{"formula": "Al2(SeO4)3", "sg": "R-3", "case": "(01-12) surface, ending in half a plane of O over half a plane of O and O", "xc": "r²SCAN", "filled surface states above valence top [eV]": 0.58, "tensile surface stress averaged over directions [N/m]": 1.0}